First-principles data

compound & symmetry & theory & result \\
\hline
CsAgRu2O8 & R-3 & r²SCAN & cell volume (hexagonal axes) 636.1 Å³; number of atoms in the cell 36 \\
F3GaNb & Pm-3m & SevenNet-l3i5 (machine-learned potential) & cell volume 84.11 Å³; number of atoms in the cell 5; volume per atom 16.82 Å³ \\